MgMnHfS₄ (Imma); HSE06; computed E_gap 1.28 eV
Pd₂AuAl₂ (Cmc2₁); r2SCAN; ε2^inter(3 eV) 11; ε2^inter(5 eV) 6.0
LaMg₇Cu₅ (Imm2); r2SCAN; ratio of absorption cross-section to particle volume for a small sphere suspended in water at wavelengths of 400 to 700 nm 22 μm²/μm³; ratio of absorption cross-section to particle volume for a small sphere suspended in water at wavelengths of 700 to 1350 nm 3.3 μm²/μm³
La₂TeS₂ (P3̄m1); HSE06; computed E_gap 2.60 eV